According to r²SCAN, ScTi₃C₃N [P4/nmm, #129] has a net magnetic moment of 0.00 μB per formula unit.
At the vdW-DF-cx level, CrFe3O6 [R3] (remark: other calculations of this phase find no net moment) shows a net magnetic moment of 7.38 μB per formula unit.